Computed values

PbFe2(AsO4)2(OH)2 (space group C2/m) / r²SCAN+U / bulk modulus K 95 GPa
SrPt3Ga2 (space group P6/mmm) / PET-MAD-S 1.6 (machine-learned potential) / softest optical mode frequency at q = 0 (negative if unstable) 69.33 1/cm
Au2AlSn2 (space group Cmc2_1) / r2SCAN / interband part of Im ε(ω) at a photon energy of 3 eV 13 / interband part of Im ε(ω) at a photon energy of 5 eV 5.4
Mn6BSi2 (space group P-62m), no spin / SCAN / mean atomic volume 10.0 Å3/atom
wadeite-type K2HfSi3O9 / r2SCAN / E_form -3.09 eV per atom
LaAu5 (space group F-43m) / r2SCAN / position of the reflectivity dip 570 nm / minimum reflectance of the dip 40 %
La3CuSnSe7 (space group P63), Mg on Cu's site, in the growth that favours it most / r²SCAN+rVV10 with HSE06 band edges / formation energy at the VBM for charge state +1 -0.60 eV / formation energy at the VBM for charge state 0 1.55 eV
ZnIn2Se4 (space group P-42m), +2% biaxial strain in the (001) plane, other dimensions held / PET-OMat-S (machine-learned potential) / softest optical mode frequency at q = 0 (negative if unstable) 58.96 1/cm
glassy Ti0.64Si0.36O2 / r²SCAN+rVV10 (remark: a learned potential made the glass) / density (d) 3.217 g/cc / modulus of elasticity 93.210 GPa / cation coordination number (mean) 4.825 / average nearest-neighbor bond length 1.828 Å / formation energy -3.151 eV per atom
PrNiGe2 (space group Cmcm), (131) surface, terminated by Ni over Ge / r2SCAN / surface energy per unit area 1.13 J/m^2
Cs2MgI3Cl (space group Immm) / PBEsol / E_form -1.66 eV per atom
Zr4IrRh3As4 (space group P-43m) / PBEsol / me* 0.57 m_0
vaterite LuBO3 (space group C2/c), (010) surface / r2SCAN / valence band maximum below the vacuum level 6.41 eV
LaOs2 (space group P6_3/mmc) / BEEF-vdW, with its ensemble's spread / E_form -0.07 eV per atom
CaYO(BO3) (space group Pnma) / r2SCAN / E_form -3.38 eV per atom
Ta4RhCo (space group P4/mcc), Al on the Co site, 1 in 4 / MS-PBEl / density of electronic states g(E) within roughly 0.4 eV on either side of the Fermi level 0.869 states/eV per atom
Ti3Ru4Sn (space group Pmmm) / r2SCAN / number of electrons in occupied 5p states per Sn atom 2.7 / occupied Sn 5p band center relative to the Fermi level -4.49 eV
Ga2PAs (space group P3m1), -0.5% biaxial strain in the (0001) plane / r²SCANh / calculated energy band gap 1.86 eV; vs lab value: unstrained GaP0.5As0.5 (alloy, F-43m): band gap = 2.05 eV
Li11MgFe12Se12S12 (space group C2) / r²SCAN+rVV10 / magnetic moment 0.02 μ_B/atom
Ca2Mo3O8 (space group P-1) / r²SCAN+U / mean atomic volume 13.4 Å3/atom
Mg2TeSe (space group R3m), Cu on Mg's site / the study of a defect (r²SCAN+rVV10, against HSE06's band edges) / ΔEf of the defect at midgap under optimal growth conditions for its formation 0.61 eV
KZnInBr4 (space group P21/m) / r²SCAN+rVV10 / E_form -1.22 eV per atom
TlScPuBr6 (space group P-31c) / r²SCAN+U / electric field gradient Vzz at Br -10.8 ×10²¹ V/m² / η of the EFG at Br 0.87 / Br quadrupolar coupling magnitude 80.8 MHz / max. NQR freq. (Br) 45.2 MHz
Ba2Mg2As2O (space group P6_3/mmc) / r²SCAN+rVV10 / mean atomic volume 24.7 Å3/atom
Gd3NbO7 (space group Cmcm) / r2SCAN (remark: the magnetic order is undecided) / maximum local magnetic moment 6.87 μ_B / magnetic polarization J 0.00 T / energy gain of the FM state over the most stable alternative spin configuration -3 meV per magnetic atom
LaRh2Zn3 (space group P6/mmm) / r2SCAN / reflectance at 450 nm 52 % / reflectance at 550 nm 57 % / reflectance at 633 nm 60 % / reflectance at 650 nm 62 %
BaSr3Sb2O (space group I4mm) / r²SCAN+rVV10 and r²SCAN / position of the strongest infrared absorption band 281 1/cm / intensity of the strongest infrared line 1370 km/mol / total IR intensity 2928 km/mol / ωLO,max 320 1/cm
Nb3VMo (space group C2/m) / r2SCAN / ⟨q_Bader⟩(Nb) 0.18 e / ⟨q_Bader⟩(V) 0.27 e / ⟨q_Bader⟩(Mo) -0.80 e
cubic CdS(110) on a cubic Cs2PtCl6(110) substrate / r²SCAN+rVV10 / separation work 0.205 J/m^2 / shortest nearest-neighbor distance across the interface 2.72 Å / interface dipole potential step ΔV -0.0420 eV
GdPuO4 (space group I4_1/amd) / r²SCAN shifted to the HSE06 gap / static index of refraction (electronic only) 2.53 / high-frequency dielectric constant ε∞ 6.39 / refractive index n (λ = 589 nm) 3.08 / long-wavelength birefringence 0.106 / 589 nm birefringence 0.572 / threshold energy for direct absorption of 1 per micrometer 2.02 eV
Mg2TiO4 (space group P4122), Nb on Ti's site / r²SCAN with HSE06 band edges / zero-phonon line for hole capture in charge state 0 4.26 eV / Franck-Condon shift dFC for capture of a hole by a center of charge 0 1.04 eV / mean phonon energy ħω for hole capture at q = 0 74 meV / lower bound to the Huang-Rhys S factor for hole capture at a centre in charge state 0 14.0 / classical activation energy for non-radiative capture of a hole by the defect with charge 0 2.50 eV / luminescence band maximum for radiative capture of a hole by the defect with charge 0 3.22 eV
AgSc2AsSe2 (space group I-4m2), on the lattice of AgGa2AsSe2 / PBEsol (remark: doubtful) / mean high-frequency relative permittivity 8.704 / directionally averaged long-wavelength refractive index 2.950